DFT results

Formula; Space group; Method; Result
Sr2Ca4Bi3F2; I4/mmm; r2SCAN+rVV10; "elastic modulus c11 68.6 GPa; elastic modulus c12 30.2 GPa; elastic modulus c13 24.5 GPa; elastic modulus c33 84.3 GPa; elastic modulus c44 24.2 GPa; elastic modulus c66 35.1 GPa"
CoCs2I4; Pnma, orthorhombic; r2SCAN+U+rVV10; "elastic modulus c44 3.6 GPa; elastic modulus c55 4.3 GPa; elastic modulus c66 3.9 GPa"
Au2Sr3; R-3, rhombohedral; r2SCAN meta-GGA; elastic modulus c15 0.2 GPa
C13H13CuN3O3; P21; r2SCAN+rVV10; elastic modulus c46 -1.3 GPa